First-principles data

We ran r2SCAN+rVV10 on R-3m Bi2Te2S(0001)/P-3m1 GST(0001) and found that its work of separation is 0.319 J/m² and its shortest distance across is 3.91 Å.
We ran r²SCAN on an oxygen vacancy in melt-quenched amorphous La20Al20O60 (at.%) (site-averaged) (remark: the same calculation in HSE06 failed its lab check; a learned potential made the glass) and found that its transition level above valence band (+2/+1) is 2.82 eV, its transition level above valence band (+1/0) is 2.85 eV, its transition level above valence band (0/-1) is 3.93 eV, its transition level above valence band (-1/-2) is 4.16 eV, its transition level above valence band (+2/0) is 2.83 eV and its transition level above valence band (0/-2) is 4.05 eV.
When a neutral arsenic antisite on the iodine site in TeAsI in P21/m, monoclinic (24-site supercell, all Δμ = 0 relative to the elemental phases) is calculated with rVV10, the formation energy is 2.27 eV.
We ran LDA on Ga2S2Te in I41md, tetragonal and found that its calculated band gap is 1.95 eV.
When β-CsPbIBr2 is calculated with r2SCAN shifted to the HSE06 gap + spin-orbit coupling, the refractive index at long wavelengths is 2.24, the electronic permittivity is 5.03, the refractive index at 589 nm is 2.53, the birefringence at long wavelengths is 0.333, the birefringence at 589 nm is 0.647 and the onset of direct absorption at 1 per μm is 1.35 eV.
When Ho3N2 in P-3m1 is calculated with linear response in r2SCAN, the electron-phonon coupling λ is 0.24.
When Cd2ZrF8·6H2O in C2/c, monoclinic is calculated with r2SCAN+rVV10, the electron mass within layers is 0.57 m_e, the electron density of states mass is 0.56 m_e, the effective density of conduction states at 300 K is 1.1e+19 per cm³, the distance to the next conduction band is 0.55 eV, the hole mass is 11 m_e and the hole mass within layers is 20 m_e.
When SrPaBr6 in C2/c is calculated with r2SCAN+rVV10, the effective density of valence states at 300 K is 2.7e+21 per cm³, the distance to the next valence band of its spin is 0.00 eV and the distance to the valence top of the other spin is 2.32 eV.
We ran PBEsol on BaMgBiF in P4/nmm (+2% biaxial strain in the (001) plane, other dimensions held) and found that its lowest optical phonon at the zone centre (negative if imaginary) is 51.61 cm⁻¹.
When MnH3C7O3 in P-1 is calculated with r2SCAN+rVV10, the electron density of states mass is 13 m_e, the effective density of conduction states at 300 K is 1.1e+21 per cm³, the distance to the next conduction band is 1.02 eV, the hole mass is 35 m_e, the hole density of states mass is 15 m_e and the effective density of valence states at 300 K is 1.5e+21 per cm³.
We ran r²SCAN on YSc5Se6 in C2/m, monoclinic and found that its formation energy is -1.83 eV per atom.
We ran r²SCAN on L21 Cu2ZrAl and found that its resistivity at 300 K is 17.0 μΩ cm.